DFT results

When HfCu6Al6 [Immm] is calculated with r²SCAN, the bulk elastic modulus is 138 GPa.

We ran r²SCAN on CaMg2F6 [C2/m] and found that its root-mean-square displacement of Ca along one axis at 0 K is 0.052 angstrom, its root-mean-square displacement of Mg along one axis at 0 K is 0.050 angstrom and its root-mean-square displacement of F along one axis at 0 K is 0.065 angstrom.

When YMoN3 [Ama2] is calculated with AM05, the relative permittivity ε_r (electronic contribution, averaged over directions) is 8.387 and the n_∞ (orientational average) is 2.896.

When TiIrPdCu [F-43m] is calculated with r²SCAN, the nearest-neighbour Ir–Cu distance is 2.63 angstrom, the nearest-neighbour Ti–Ir distance is 2.63 angstrom and the nearest-neighbour Ti–Pd distance is 2.63 angstrom.